Calculated properties

FrIn3I8 [P-3m1] | r2SCAN+rVV10 | energy above hull (E_hull): 95 meV/atom | D_calc: 3.81 g/cm³ | formation energy with SOC: -0.710 eV/atom
Au2Ga [P21/m] | r2SCAN | interband contribution to ε2 at 3 eV: 9.5 | interband contribution to ε2 at 5 eV: 5.1
YZrFe10 [Pmmm] | r2SCAN | unscreened plasma frequency: 3.89 eV | Fermi-surface rms average of vF: 3.85 ×10⁵ m/s | product of resistivity and mean free path: 15.2 ×10⁻¹⁶ Ω m² | minimum plasma frequency: 3.51 eV | max. plasma freq.: 4.25 eV | figure of merit ρλ along the optimal transport axis: 12.4 ×10⁻¹⁶ Ω m²
amorphous Ge38Sb19Se43 | r2SCAN+rVV10 (remark: a learned potential made the glass) | material density: 5.04 g/cm³
Ca2Pt3InGe4 [P-4m2] | r2SCAN | shear modulus μ: 24.5 GPa | Young's modulus of elasticity: 68.1 GPa | Poisson coefficient: 0.39 | D_calc: 9.05 g/cm³ | modulus of hydrostatic compression: 102 GPa | universal anisotropic index: 0.19
YZrGa4 [Immm] | r2SCAN | Ga 4p orbital occupancy per atom: 2.3 | centre of gravity of the occupied Ga 4p states with respect to the Fermi energy: -3.28 eV
Pt2Cu2Au [Cmmm] | r2SCAN | interband contribution to ε2 at 0.5 eV: 66 | interband contribution to ε2 at 0.75 eV: 55 | interband contribution to ε2 at 1 eV: 42 | interband contribution to ε2 at 1.25 eV: 34 | interband contribution to ε2 at 1.5 eV: 29 | interband contribution to ε2 at 2 eV: 17
Y3Al2Ge4 [C2/m] | r2SCAN | reflectance at 450 nm: 49 % | reflectance at 550 nm: 50 % | reflectance at 633 nm: 49 % | reflectance at 650 nm: 48 %
melt-quenched amorphous Hf–Zr–Mg–Sr–O–N (16.7 at.% Hf, 12.4 at.% Zr, 4.4 at.% Mg, 2.9 at.% Sr, 59.8 at.% O and 3.8 at.% N) | r2SCAN+rVV10 (remark: a learned potential made the glass; this method failed its lab check; its conductivities tend to be low) | kAF (T = 600 K): 0.998 W/mK
Ti2N2F [I4/mmm] | r2SCAN | absorptive part ε2 of the interband dielectric function averaged from 800 to 2500 nm: 3.9
ScMg2In5 [I4/mmm] | r2SCAN | interband contribution to ε2 at 0.5 eV: 111 | interband contribution to ε2 at 0.75 eV: 64 | interband contribution to ε2 at 1 eV: 47 | interband contribution to ε2 at 1.25 eV: 46 | interband contribution to ε2 at 1.5 eV: 37 | interband contribution to ε2 at 2 eV: 22
LiBaIn [I4/mmm] | r2SCAN | avg. Bader charge (Li): 0.84 e | avg. Bader charge (Ba): 1.11 e | avg. Bader charge (In): -1.96 e
Cs3Sc8Zr4O8N8 [P321] | r2SCAN+rVV10 | magnetization M: 0.00 μB/atom
YPd6Au6 [Immm] | r2SCAN | Y 4d partial density of states at the Fermi level per eV per Y atom: 0.31 | Pd 4d partial density of states at the Fermi level per eV per Pd atom: 0.53 | Au 5d partial density of states at the Fermi level per eV per Au atom: 0.099
AgZnInTe3 [Cm], substitutional Pm impurity at the Ag site (PmAg) | HSE06 (remark: further charges may be stable; 4f levels left out) | (2+/0) transition level above the valence band: 0.87 eV | (2+/0) transition level below the conduction band: 0.15 eV
Cs3PbF6 [P21/c] | r2SCAN | Vzz(Pb): 2.40 ×10²¹ V/m² | electric field gradient asymmetry η at the lead nucleus: 0.32